DFT results

Formula & Symmetry & Functional & Remark & Result \\
\hline
Ta3Os2Ir5Cu10 & P4/mmm & DFT (PBE) & - & volume of the unit cell 273.8 Å³; number of formula units Z 1 \\
PtNiBa2O6 & P3m1 & PET-OMAD-S (machine-learned potential) & doubtful & conventional cell volume (Z = 1) 140.6 Å³; volume per atom 14.06 Å³ \\
C14H14N4O4 & P-1 & SevenNet-l3i5+D3(BJ) (machine-learned potential) & doubtful: it relaxed to a cell whose proportions differ from the given one's by over 8% & cell volume 333.8 Å³; number of formula units Z 1; volume per atom 9.271 Å³ \\
Cu3AgCo2 & P4/mmm & PET-OMat-S (machine-learned potential) & - & cell volume 75.32 Å³; number of atoms in the cell 6 \\
Sn3Pb2ZnTe5Se & Cm & DFT (PBEsol) & - & conventional cell volume (Z = 2) 748.7 Å³ \\
CsKC14Bi6 & P6 & r²SCAN+rVV10 & - & cell volume V (22 atoms) 475.6 Å³ \\
InAlB2O6 & R-3 & r2SCAN meta-GGA & - & volume of the unit cell (hexagonal axes) 273.6 Å³; number of atoms in the cell 30 \\
Ni8PtRu3 & C2/m & DFT (PBEsol) & - & unit cell volume 278.2 Å³; number of formula units Z 2 \\
GaBrI2 & C2/m & HSE06+D3 & - & unit cell volume (Z = 4) 706.5 Å³ \\
AuCuPd2V6 & Amm2 & HSE06 hybrid DFT & - & cell volume V (20 atoms) 274.7 Å³; volume per atom 13.73 Å³ \\
SnTe2 & P-3m1 & vdW-DF3-opt2 & - & volume of the unit cell (Z = 1) 93.36 Å³ \\
AuCs2 & Fm-3m & r2SCAN meta-GGA & - & unit cell volume (Z = 4) 641.2 Å³ \\
LiGa(CO3)2·10H2O & P-1 & r²SCAN+rVV10 & - & cell volume V (Z = 1) 292.0 Å³; volume per atom 7.300 Å³ \\
InAuO & Cmme & MACE-MPA-0 (machine-learned potential) & - & unit cell volume (12 atoms) 258.8 Å³ \\
Ta2Ti2ZrN5 & R3m & PET-MAD-S 1.6 (machine-learned potential) & - & volume of the unit cell (hexagonal axes, Z = 3) 316.2 Å³; volume per atom 10.54 Å³ \\
In4SbBi3 & P-43m & PET-OMAD-S (machine-learned potential) & - & cell volume (Z = 1) 296.5 Å³; volume per atom 37.06 Å³ \\
TlAsO3 & Pbcm & DFT (PBE) & - & unit cell volume (20 atoms) 371.0 Å³ \\
B1 HfN & - & r2SCAN meta-GGA & - & unit cell volume 92.64 Å³; number of formula units Z 4 \\
Ni2Co3Ti5Li3Ge5 & C2 & r²SCAN+rVV10 & - & unit cell volume 465.5 Å³; number of atoms in the cell 36 \\
YLuAsBi & R3m & DFT (PBE) & - & volume of the conventional unit cell (hexagonal axes) 326.4 Å³; number of atoms in the cell 12 \\
ZrHfC2 & P4/mmm & vdW-DF-C09 & - & unit cell volume (4 atoms) 50.28 Å³ \\
γ-CsPbI3 & Pnma & DFT-LDA & - & cell volume (20 atoms) 866.0 Å³ \\
WB4 & P63/mmc & r2SCAN meta-GGA & - & unit cell volume 91.50 Å³; number of formula units Z 2; volume per atom 9.150 Å³ \\
SiSn & I-4m2 & DFT (PBEsol) & - & cell volume 84.17 Å³; number of atoms in the cell 4 \\
BiBa2Br & R-3m & PBEsol+D3(BJ) & doubtful: it relaxed to a cell whose proportions differ from the given one's by over 8% & volume of the conventional unit cell (hexagonal axes, 12 atoms) 455.3 Å³ \\
HfTaB2 & Amm2 & r2SCAN meta-GGA & - & volume of the conventional unit cell (8 atoms) 96.00 Å³; volume per atom 12.00 Å³ \\
Al4InAsSb4 & Imm2 & PET-OMAD-S (machine-learned potential) & - & volume of the conventional unit cell (20 atoms) 576.1 Å³; volume per atom 28.80 Å³ \\
Rh4MgSc3 & Im-3m & r2SCAN meta-GGA & - & unit cell volume (16 atoms) 256.3 Å³; volume per atom 16.02 Å³ \\
HfNb8WC8H2 & Cm & r2SCAN meta-GGA & - & unit cell volume 444.4 Å³; number of atoms in the cell 40 \\
beta-ZrBaF6 & - & r²SCAN+D3(BJ) & - & volume of the conventional unit cell 474.0 Å³; number of atoms in the cell 32 \\
D022 Al3Ti & - & r2SCAN meta-GGA & - & volume of the conventional unit cell (Z = 2) 125.2 Å³ \\
Ti2CaSrO6 & P4/mmm & MACE-MPA-0 (machine-learned potential) & - & conventional cell volume (10 atoms) 120.1 Å³ \\